First-principles data

Nb<sub>3</sub>AsS<sub>3</sub> (P6<sub>3</sub>/m, No. 176), (11-20) slab by r2SCAN+rVV10 -> E<sub>surf</sub> 1.14 J/m2
Cu<sub>3</sub>Ni<sub>5</sub> (R-3m, No. 166) by DFT (r2SCAN) -> mean E<sub>vac</sub> for a set of vacancies 1.32 eV
Y<sub>7</sub>LaO<sub>12</sub> (C2/c, No. 15), 300 K by DFT (r2SCAN) -> median heat-carrier MFP 110 nm, median group velocity of heat-carrying phonons 3.2 km/s, median lifetime of heat-carrying phonons 29 ps
La3CuGeSe7 (P63) by rev-vdW-DF2 -> E<sub>form</sub> -1.44 eV/atom
CuRuMg<sub>2</sub> (P4/mmm, No. 123) by hybrid DFT (HSE06) -> density of states within about 0.4 eV of the Fermi energy 0.330 states/eV per atom
ordered Ba<sub>1.5</sub>Sr<sub>0.5</sub>SnTe<sub>3</sub> (Cm, No. 8) by DFT (PBEsol) -> density 5.558 g/cm^3, average distance from each atom to its closest neighbor 3.261 Å, a 24.59 Å, unit cell dimension b 4.719 Å, unit-cell edge length c 8.202 Å, conventional unit cell angle β 109.4 degrees
sulvanite NbCu<sub>3</sub>Te<sub>4</sub>, titanium incorporated on the niobium sublattice by r2SCAN+rVV10 with HSE06 band edges -> acceptor level (0/-) above E<sub>v</sub> 0.09 eV, acceptor level (0/-) below E<sub>c</sub> 1.43 eV
Ce12Re5C15 (P-62m) by DFT (r2SCAN) -> DOS at the Fermi level 0.68 per eV per atom